Computed values

1. rock-salt RbBr: PBE+SOC conduction-band effective mass 0.37 m_0
2. Al2Mn2Sr3As2O5 in I4/mmm: DFT (r2SCAN) crystal density 5.26 g/cm^3, energy above the convex hull of competing phases 22 meV atom⁻¹, cohesion energy 5.18 eV/atom